Computed values

Calculations on ScI3 (No. 148) with diffusion Monte Carlo on cohesion (with LDA's fixed nodes, against r2SCAN+rVV10) yield a cohesive energy correction ΔE_coh from diffusion quantum Monte Carlo of -0.18 eV atom⁻¹.